DFT results

Crystal	Symmetry	Theory	Strongest Raman line [cm-1]	Strongest Raman line percent of area	Strongest Raman line efficiency [×10⁻⁹ per cm per sr]	Total Raman efficiency [×10⁻⁹ per cm per sr]	Mean electronic permittivity
orthorhombic ZnBeTe2	#31	r2SCAN+rVV10 and r2SCAN	134	54	630	1200	7.29
orthorhombic Ga2Te2S	#44	r2SCAN+rVV10 and r2SCAN	107	43	6700	16000	7.94
trigonal CaTiTeO6	#149	DFT (r2SCAN)	695	46	380	840	3.91
monoclinic zirconium(IV) molybdate	#12	r2SCAN+rVV10 and r2SCAN	757	21	430	2100	4.22
Zn3BeO4	I-42m	DFT (r2SCAN)	612	43	49	120	3.89
β-tin(II) tetraborate	-	DFT (r2SCAN)	135	31	85	270	3.75
CsAuF6	R-3	DFT (r2SCAN)	595	37	250	670	2.44
santite (KB5O6(OH)4·2H2O)	-	r2SCAN+rVV10 and r2SCAN	2995	20	36	180	2.15
Ca3Ga3TaSi2O14	P321	DFT (r2SCAN)	622	27	47	170	3.27
AgBC4N4	P-43m	DFT (r2SCAN)	87	31	360	1200	2.44
orthorhombic potassium borofluoride	-	DFT (r2SCAN)	772	56	10	19	1.82
tetragonal Ba5OS4	#79	r2SCAN+rVV10 and r2SCAN	65	24	45	190	4.37